First-principles data

crystal & space group & method & result \\
\hline
Sc$_2$Pt & Pnma, #62 & DFT-r2SCAN & Drude plasma energy 2.2 eV; rms Fermi velocity 0.19 ×10⁶ m/s; electronic density of states N(E$_F$) for both spin directions 1.01 per eV per atom; electron–phonon coupling constant λ 0.47; transport EPC parameter 0.48; phonon energy at 50% of the integrated transport EPC strength λ$_{tr}$ 12 meV \\
Zr$_3$C$_2$N & P$\bar{3}$m1, #164 & DFT-r2SCAN & Drude plasma energy 5.2 eV; rms Fermi velocity 0.88 ×10⁶ m/s; ħω_ln 41 meV; coupling-weighted RMS phonon energy 50 meV; λ⟨ω²⟩ 790 meV²; energy below which phonons contribute 50% of the EPC constant λ 50 meV \\
CrB-type ThPt & - & PBEsol + spin-orbit coupling & Drude plasma energy 4.6 eV; rms Fermi velocity 0.55 ×10⁶ m/s; ħω_ln 8.0 meV; coupling-weighted RMS phonon energy 9.6 meV; λ⟨ω²⟩ 33 meV²; energy below which phonons contribute 50% of the EPC constant λ 8.7 meV \\
Y$_4$ZnS$_3$ & I4/mmm, #139 & DFT-r2SCAN & plasma energy ħω_p along a 2.4 eV; ω$_p$ (E ∥ c) 2.7 eV \\